First-principles data

Crystal  Symmetry  System  Theory  Remark  Density of states within about 0.4 eV of the Fermi level [states/eV per atom]  Largest spin moment on one atom [μB]
MnPd5As  P4/mmm  -3% biaxial strain in the (001) plane  v2-sregTM  not the ground state  0.406  4.017